Within DFT-r2SCAN, Tm10S19 (P42/n) is found to have a nearest neighbours (S–S) of 2.16 Å and a nearest neighbours (Tm–S) of 2.73 Å.
CuZnS2 (R3m) (compare: mixture) was studied in RPBE against the same mixture relaxed again, where its energy in RPBE above the mixture of its competing phases equals 43 meV per atom.
BaSrPt (P3m1) was studied in r2SCAN+rVV10, where its volume equals 41.4 Å³ per atom.
amorphous Si41Al34Sc25 oxide was studied in DFT-r2SCAN (remark: a learned potential made the glass), where its formation energy equals -3.158 eV/atom.
Within DFT-r2SCAN, Hf4ZrC4 (C2/m) is found to have a net moment of 0.00 μB per atom.
MnScZrS4 (Imma) was studied in DFT-r2SCAN, where its net moment equals 0.00 μB per atom.
Within r2SCAN with HSE06 band edges, the O vacancy in SnTe3O8 (Ia-3) (16c position, (x, y, z) = (0.17, 0.17, 0.17), growth chemical potentials minimizing the defect's E_form) (remark: further charges may be stable) is found to have a formation energy with Fermi level at valence band top (charge +2) of -3.85 eV, a formation energy with Fermi level at valence band top (charge +1) of -0.77 eV and a formation energy with Fermi level at valence band top (charge 0) of 1.61 eV.
Within r2SCAN+SOC, Ge2Si3C3 (Pm) is found to have a volume of 13.0 Å³ per atom.
Within r2SCAN+rVV10, In3Se2 (Fdd2) is found to have a bulk modulus of 41 GPa.
Within DFT-HSE06, CeUO4 (R-3m) is found to have a calculated band gap of 1.58 eV.
Within DFT-r2SCAN, CuP (Cmcm) is found to have a mean interband ε2 from 800 to 2500 nm of 9.5.
Within r2SCAN+rVV10 and r2SCAN, ordered Sn0.75Ge0.25Se (Pm) (remark: signs depend on the cell's orientation) is found to have a piezoelectric stress coefficient (e11) of 0.31 C/m², a piezoelectric stress coefficient (e12) of 0.10 C/m², a piezoelectric stress coefficient (e13) of -0.03 C/m², a piezoelectric stress coefficient (e15) of -0.07 C/m², a piezoelectric stress coefficient (e24) of -0.01 C/m² and a piezoelectric stress coefficient (e26) of 0.26 C/m².
Within r2SCAN+rVV10, FePb3SeTe3 (R3m) (remark: not the ground state) is found to have a net moment of 0.50 μB per atom.
A C-on-Bi substitution in BaMg2Bi2 (P-3m1) was studied in DFT-HSE06, where its transition level above valence band (0/-1) equals 0.02 eV and its transition level below conduction band (0/-1) equals 1.10 eV.
Within DFT-PBEsol, Sr3Al2As3P (C2) (+2.4% uniaxial strain along [100], other dimensions held) is found to have a lowest optical phonon at the zone centre (negative if imaginary) of 54.43 cm⁻¹.
Within DFT-r2SCAN, Sc6IrSb2 (P-62m) is found to have a field gradient's asymmetry (Sb) of 0.00.
A chemically disordered alloy of Mn0.5Hf0.5B2 (P6/mmm) was studied in DFT-r2SCAN, where its mean nearest neighbour distances (Hf–B) equals 2.46 Å and its mean nearest neighbour distances (Mn–B) equals 2.43 Å.
Within DFT-r2SCAN, Pt5Ag3 (R-3m) is found to have a density of 17.03 g/cm³, a mean distance to the nearest neighbour of 2.798 Å, a lattice constant a of 5.597 Å and a mean distance from the Ag site to its 12 nearest neighbours of 2.819 Å.
Within DFT-r2SCAN, Ca2CuAu3Al4 (P-4m2) is found to have a states at the Fermi level of 0.40 per eV per atom.
Within DFT-r2SCAN, ZnO(21-30) (P63mc) (outermost layer ZnO, subsurface Zn2O2) is found to have an outer atoms move out from slab middle (Zn) of -0.30 Å and an outer atoms move out from slab middle (O) of 0.02 Å.
Within r2SCAN+U, MgVP2O7 (C2) is found to have a gap slope with pressure of 11.4 meV/GPa, a calculated gap slope with log volume of -1.47 eV, a calculated least direct gap slope with log volume of -1.64 eV, a log moment slope with log volume of 0.03 and a hydrostatic bulk modulus of 130 GPa.
Within rMS-RPBEl, Pb3Sn2S2Se3 (R3m) (biaxial ε∥ = -1.5%, (11-20) plane) is found to have an energy relative to the unstrained cell of 2.994 meV/atom and a mean in-plane stress, positive in tension of -1.281 GPa.
Within DFT-r2SCAN, CaLa2InC (P4/mmm) is found to have a mean Bader charge (Ca) of 1.33 e, a mean Bader charge (La) of 1.33 e, a mean Bader charge (In) of -1.98 e and a mean Bader charge (C) of -2.00 e.
Within r2SCAN+U, La2FeO5 (Pnma) is found to have a density of 5.66 g/cm³.